First-principles data

MgCd2UO6 (#14) by r2SCAN -> electron mass (along b) 34 m_e, electron mass (at 22° from the normal to the bc plane) 43 m_e